| Compound | Space group | Functional | Mass of the holes' large polaron [mₑ] |
|---|---|---|---|
| tetragonal MgNaP | P4/nmm | r2SCAN+rVV10, with polar phonons by Feynman's polaron | 1.162 |